First-principles data

DFT-r2SCAN gives rhombohedral BaZr4(PO4)6 [R-3, rhombohedral] a heat capacity at constant volume (50 K) of 105 J/(mol K), a heat capacity at constant volume (100 K) of 252 J/(mol K), a heat capacity at constant volume (200 K) of 452 J/(mol K), a heat capacity at constant volume (298 K) of 574 J/(mol K), a heat capacity at constant volume (600 K) of 752 J/(mol K) and a heat capacity at constant volume (1000 K) of 822 J/(mol K). r2SCAN, harmonic, at constant volume predicts that monoclinic Tb3Ge2ReO12 [C2/c, monoclinic] (element: Ge) has a molar heat capacity at constant volume at 298 K (harmonic, r²SCAN) of 331 J/(mol K). DFT-r2SCAN gives corundum-type Mg4Ta2O9 [P-3c1] a vib. entropy (50 K) of 10 J/(mol K), a vib. entropy (100 K) of 46 J/(mol K), a vib. entropy (200 K) of 148 J/(mol K), a vib. entropy (298 K) of 246 J/(mol K), a vib. entropy (600 K) of 465 J/(mol K) and a vib. entropy (1000 K) of 646 J/(mol K). r2SCAN, quasi-harmonic to first order, at constant pressure, with the electrons' part, if any predicts that monoclinic TlBiO4 [P21/c, monoclinic] has a heat capacity at constant pressure at 300 K (r2SCAN) of 123.6 J/(mol K). DFT-r2SCAN gives Ca8Rh2Ag [Cm] a ΔE_hull of 57 meV per atom, a cohesive energy E_c of 2.99 eV/atom, an electronic density of states at the Fermi level N(E_F) of 0.55 per eV per atom, a bare Sommerfeld coefficient of 14.3 mJ/(mol K²) and a volumetric mass density of 3.16 g/cm³. PBEsol+DMFT predicts that ScTaMoIr [F-43m] (on the lattice of TiTaMoIr) has an electronic specific heat coefficient of 13.560 mJ/(mol K²). DFT-r2SCAN predicts that tetragonal Hf(P2S6)2 [I41/a, tetragonal] has a heat capacity at constant volume (50 K) of 94 J/(mol K), a heat capacity at constant volume (100 K) of 192 J/(mol K), a heat capacity at constant volume (200 K) of 303 J/(mol K), a heat capacity at constant volume (298 K) of 354 J/(mol K), a heat capacity at constant volume (600 K) of 403 J/(mol K) and a heat capacity at constant volume (1000 K) of 416 J/(mol K). DFT-r2SCAN predicts that rhombohedral MgIn2HfO6 [R3, rhombohedral] has a heat capacity at constant volume (50 K) of 28 J/(mol K), a heat capacity at constant volume (100 K) of 77 J/(mol K), a heat capacity at constant volume (200 K) of 155 J/(mol K), a heat capacity at constant volume (298 K) of 195 J/(mol K), a heat capacity at constant volume (600 K) of 233 J/(mol K) and a heat capacity at constant volume (1000 K) of 243 J/(mol K). DFT-r2SCAN predicts that Ni2PdGe4 [R-3m] has a ΔE_hull of 46 meV per atom, a cohesive energy E_c of 4.36 eV/atom, an electronic density of states at the Fermi level N(E_F) of 0.30 per eV per atom, a bare Sommerfeld coefficient of 4.90 mJ/(mol K²) and a volumetric mass density of 8.03 g/cm³. PET-OMAD-S (machine-learned potential) predicts that tetragonal ordered Ca0.25Sr0.75S [P4/mmm, tetragonal] has an absolute entropy at 298.15 K of 66.42 J/(mol K). DFT-r2SCAN predicts that tetragonal CaInN [P4/nmm, tetragonal] has a frequency of the lowest Γ-point optical mode (negative values denote imaginary frequencies) of 103.6 cm-1, a coefficient of linear expansion at 300 K averaged over the three principal axes of 13.34 ×10⁻⁶ K⁻¹, a linear thermal expansion coefficient perpendicular to the c axis at 300 K of 16.69 ×10⁻⁶ K⁻¹, a c-axis coefficient of thermal expansion (CTE) at 300 K of 6.626 ×10⁻⁶ K⁻¹, a macroscopic Grüneisen parameter at 300 K of 1.522 and a C_p at 300 K of 67.29 J/(mol K). DFT-r2SCAN gives tetragonal Mg2AuGe [P4/mmm, tetragonal] a ΔE_hull of 118 meV per atom, a cohesive energy E_c of 3.00 eV/atom, an electronic density of states at the Fermi level N(E_F) of 0.31 per eV per atom, a bare Sommerfeld coefficient of 2.88 mJ/(mol K²), a volumetric mass density of 7.23 g/cm³ and a ΔH_f (incl. SOC) of -0.324 eV/atom.